DFT results

Q: What does r2SCAN+rVV10 give for Ga2SiAsSe2 (P3m1, trigonal)?
A: The density is 4.63 g/cm³, the energy above competing phases is 19 meV/atom and the cohesive energy is 3.70 eV/atom.

Q: What does r2SCAN give for manganese nickel phosphide (Mn6Ni16P7) (Fm-3m, cubic)?
A: The density is 7.59 g/cm³ and the states at Fermi level is 0.41 per eV per atom.

Q: What does PBEsol give for HfZrN2 (P4/mmm)?
A: The density is 10.66 g/cm³, the mean distance to the nearest neighbour is 2.262 Å, the lattice constant a is 3.202 Å, the lattice constant c is 4.524 Å and the mean distance from the N site to its 6 nearest neighbours is 2.264 Å.

Q: What does PBE give for CrO2Cl2 (Fdd2, orthorhombic)?
A: The density is 1.64 g/cm³, the energy above competing phases is -62 meV/atom and the cohesive energy is 3.93 eV/atom.

Q: What does r2SCAN give for copper rhodium selenide (CuRh2Se4) (Fd-3m, cubic)?
A: The density is 7.11 g/cm³, the energy above competing phases is -40 meV/atom, the cohesive energy is 4.04 eV/atom and the states at Fermi level is 0.75 per eV per atom.

Task: estimate the r2SCAN result for Ti36Al20N21 (P3m1).
Answer: density 4.31 g/cm³, energy above competing phases 28 meV/atom, cohesive energy 5.73 eV/atom and states at Fermi level 0.43 per eV per atom

Q: What does r2SCAN give for Li2PdAg2 intermetallic (R-3m, rhombohedral)?
A: The density is 7.24 g/cm³ and the energy above competing phases is 34 meV/atom.

Q: What does rev-vdW-DF2 give for calcium thallium carbide (CaTl2C2) (P-3m1, trigonal)?
A: The density is 8.741 g/cm³, the mean distance to the nearest neighbour is 2.430 Å, the lattice constant a is 3.866 Å, the lattice constant c is 6.939 Å and the mean distance from the Ca site to its 6 nearest neighbours is 2.709 Å.

Task: estimate the r2SCAN result for PrCuGa intermetallic (Imm2, orthorhombic).
Answer: density 7.31 g/cm³, energy above competing phases -1 meV/atom and states at Fermi level 0.55 per eV per atom

Task: estimate the r2SCAN result for ThBi2 intermetallic (P4/nmm, tetragonal).
Answer: density 11.16 g/cm³, energy above competing phases -49 meV/atom, cohesive energy 4.18 eV/atom and states at Fermi level 0.37 per eV per atom

Task: estimate the r2SCAN result for ScTaNi2Sn2 intermetallic (P-4m2, tetragonal).
Answer: density 8.80 g/cm³, energy above competing phases 40 meV/atom, cohesive energy 5.14 eV/atom and states at Fermi level 0.16 per eV per atom

Q: What does r2SCAN+rVV10 give for 2H-copper indium oxide?
A: The density is 6.45 g/cm³, the energy above competing phases is 35 meV/atom and the cohesive energy is 4.48 eV/atom.

Task: estimate the r2SCAN+rVV10 result for PbB2O3F2 (P31m, trigonal).
Answer: density 6.40 g/cm³, energy above competing phases -22 meV/atom and cohesive energy 5.89 eV/atom

Q: What does r2SCAN+rVV10 give for iron telluride (Fe2Te) (Cmcm, orthorhombic)?
A: The density is 6.99 g/cm³, the cohesive energy is 4.11 eV/atom and the states at Fermi level is 0.525 per eV per atom.

Task: estimate the r2SCAN result for strontium zinc germanide (SrZnGe) (P6_3/mmc, hexagonal).
Answer: density 5.11 g/cm³, energy above competing phases -97 meV/atom, cohesive energy 3.01 eV/atom and states at Fermi level 0.14 per eV per atom

Task: estimate the r2SCAN result for MnRuAs (Ima2).
Answer: density 8.68 g/cm³, energy above competing phases -84 meV/atom, cohesive energy 4.52 eV/atom and states at Fermi level 0.26 per eV per atom